| compound | space group | method | remark | result |
|---|---|---|---|---|
| Ag2ZnO2 | Ibam | r2SCAN meta-GGA | - | unit cell volume 351.0 Å³; number of atoms in the cell 20 |
| cobalt phosphoselenide | P2_13 | HSE06 hybrid DFT | - | unit cell volume (12 atoms) 171.7 Å³; volume per atom 14.31 Å³ |
| Hg3ZnS4 | I-42m | Stillinger-Weber (force field) | - | unit cell volume 379.6 Å³; number of formula units Z 2 |
| RuNi2Al3 | P-3m1 | r2SCAN meta-GGA | - | unit cell volume 73.76 Å³; number of formula units Z 1; volume per atom 12.29 Å³ |
| TaMnC | I-4m2 | PET-OMat-S (machine-learned potential) | not the ground state | unit cell volume (Z = 4) 148.4 Å³ |
| In3Ga5Sb5As3 | Pmm2 | r2SCAN meta-GGA | - | unit cell volume 460.1 Å³; number of formula units Z 1; volume per atom 28.75 Å³ |
| Tl-2212 (Tl2212) | - | r2SCAN meta-GGA | - | unit cell volume (30 atoms) 444.0 Å³ |
| tetragonal SrHfO3 | I4/mcm | DFT (PBE) | - | unit cell volume 280.9 Å³; number of formula units Z 4 |
| Ta2B | I4/mcm | PET-OMAD-S (machine-learned potential) | - | unit cell volume (Z = 4) 160.4 Å³ |
| HfTa2CN2 | Immm | DFT (PBEsol) | - | unit cell volume (12 atoms) 131.8 Å³; volume per atom 10.99 Å³ |
| ZrNbN2 | P4/mmm | TM | - | unit cell volume 45.33 Å³; number of atoms in the cell 4 |
| NaAgSn2I6 | R3 | r²SCAN+rVV10 | - | unit cell volume (hexagonal axes) 1127 Å³; number of formula units Z 3; volume per atom 37.57 Å³ |